r2SCAN+SOC gives hole-type charge carriers in triclinic C11H9CuIN3O (P-1) (remark: The undoped crystal's own electrons and holes change the coefficient by 10 μV/K or more up to 10¹⁹ per cm³ at 900 K, and the second set's often at heavier doping and lower temperature too. Those values, of which some even have their sign reversed, hang on the gap, and on giving electrons and holes the same relaxation time. r2SCAN usually makes a gap too narrow. HSE06 gives these bands a gap of 2.62 eV; The holes are so heavy that they may hop rather than move in bands, which the calculation assumes) a 300 K Seebeck coefficient when doped to 1e+18 carriers per cubic centimeter of 697 μV/K, a 300 K Seebeck coefficient when doped to 1e+19 carriers per cubic centimeter of 498 μV/K and a 300 K Seebeck coefficient when doped to 1e+20 carriers per cubic centimeter of 298 μV/K.
r2SCAN shifted to the HSE06 gap gives alpha-trizinc divanadate a photon energy at which the direct absorption coefficient reaches 1 μm⁻¹ of 4.47 eV, a calculated absorption threshold measured from the band-gap energy of 0.15 eV, a photon energy at which the direct absorption coefficient reaches 10 μm⁻¹ of 4.65 eV, an α at 589 nm (direct transitions only) of 0.00 per μm and an ideal solar cell efficiency for a 0.5 μm thick absorber with direct absorption only of 0.0 %.
r2SCAN predicts that a neutral Ir vacancy in D019 WIr3 (Ir-rich growth conditions) has a formation energy of 2.42 eV.
r2SCAN+rVV10 shifted to the HSE06 gap predicts that monoclinic Bi2 P1 Sr6 (P2_1/c) has a zero-frequency electronic refractive index of 4.24, a high-frequency relative permittivity of 18.0 and a refractive index n (λ = 589 nm) of 3.31.